## AuGeAs$_2$ (C2/m)
r2SCAN-L results
cell volume (8 atoms): 165.4 Å³